Calculated properties

ensemble Monte Carlo (on r2SCAN's valleys corrected by HSE06) run on Ag₂InGaSe₄ in I4̄ finished: drop in electron drift velocity from its peak to its value at twice the peak field = 34 %, maximum electron drift velocity = 1.90 10⁷ cm/s, electric field to reach 90% of the maximum electron drift velocity = 12 kV/cm, electron drift mobility in the field direction from Monte Carlo simulation = 1700 cm2/V·s, electric field at peak electron drift velocity = 15 kV/cm, mean electron energy ⟨E⟩ (F = 100 kV/cm) = 1.153 eV